Crystal	Space group	System	Method	Remark	Result
InAl2As3	Cc	-	hybrid DFT (HSE06)	-	HSE06 hole complexity factor 1.6; HSE06 hole effective mass along the lightest direction 0.47 m0; maximum effective mass of holes over all directions with the HSE06 hybrid functional 0.60 m0; smallest HSE06 direct gap between the top two valence bands near the band edge 0.01 eV; assured hole Fermi surface complexity factor (HSE06) 1.6; assured valence-band density of states effective mass at the HSE06 level 0.73 m0
Cs3Pb2CuCl9	P-3m1	-	r²SCAN+rVV10	-	Fermi-level DOS including spin-orbit effects 0.13 per eV per atom
MgAu(SeO3)2	C2/m	-	DFT (r2SCAN)	-	hull distance 103 meV/atom; energy of cohesion 3.78 eV per atom; mass per unit volume 5.31 g cm⁻³; DFT+SOC formation energy -1.057 eV per atom
Ba3Sr3NbO8	R-3m	-	DFT (r2SCAN)	-	ω_p 1.23 eV; root-mean-square Fermi velocity 2.24 ×10⁵ m/s; bulk resistivity × electron mean free path 76.6 ×10⁻¹⁶ Ω m²; minimum unscreened plasma frequency 0.86 eV; largest principal value of ω_p 1.38 eV; product of bulk resistivity and mean free path (ρ_0λ) along the optimal axis 62.8 ×10⁻¹⁶ Ω m²
CsBiGeS4	P21/c	-	r²SCAN+rVV10	-	enthalpy of formation -0.79 eV per atom
YZrF7	P2_1	-	r²SCAN shifted to the HSE06 gap	-	refractive index extrapolated to infinite wavelength 1.47; optical permittivity ε_opt 2.17; n at 589 nm 1.48; Δn(λ → ∞) 0.015; birefringence (λ = 589 nm) 0.015; V_d 82
Ba2Bi2OSe4	P2_1/m	-	DFT (r2SCAN)	-	average volume per atom 29.5 Å³ per atom
Sr4Bi2Sb	I-42d	-	r²SCAN+rVV10	-	average Bader charge of Sr 1.36 e; average Bader charge of Bi -1.77 e; average Bader charge of Sb -1.90 e
FeCo5(10-10) surface	P-62m	11.1-Å-thick slab	DFT-LDA	-	WF 4.27 eV
Ni2TiAl	Fm-3m	-	DFT (r2SCAN)	-	superconducting critical temperature T_c at μ* = 0.10 4.0 K; superconducting critical temperature T_c at μ* = 0.16 1.8 K
Ga2GeTe	I-42d	tellurium on the gallium site (TeGa)	r²SCAN+rVV10 with HSE06 band edges	-	number of singly occupied orbitals in the +1 charge state 0.00; number of singly occupied orbitals in the 0 charge state 1; number of singly occupied orbitals in the -1 charge state 0.00
Tb2Ni3Si5	Ibam	-	DFT (r2SCAN)	-	CIELAB lightness L* 75; CIELAB a* (+ red, − green) 0.00; CIELAB yellow-blue coordinate b* 0.00; CIE 1976 a,b chroma 0.00
CaNb4Se8	C2/m	-	DFT (r2SCAN)	-	average Bader charge of Ca 1.51 e; average Bader charge of Nb 1.50 e; average Bader charge of Se -0.94 e
Ba2Pt4AgGa3	P-4m2	-	DFT (r2SCAN)	-	Fermi-level DOS including spin-orbit effects 0.44 per eV per atom
Ag2TiTeO6	R3	-	DFT (r2SCAN)	signs depend on the cell's orientation	d33 coefficient for second-harmonic generation -6.72 pm/V; d31 coefficient for second-harmonic generation -4.16 pm/V; d11 coefficient for second-harmonic generation -2.70 pm/V; d22 coefficient for second-harmonic generation 2.09 pm/V
SrAg2Zn2	I4/mmm	-	DFT (r2SCAN)	-	V_zz at the Sr nucleus -1.12 ×10²¹ V/m²; Sr-site field-gradient asymmetry parameter 0.00; size of the Sr NMR quadrupolar coupling C_Q 8.29 MHz; highest-frequency Sr NQR line 1.38 MHz; V_zz at the Ag nucleus 7.36 ×10²¹ V/m²; Ag-site field-gradient asymmetry parameter 0.00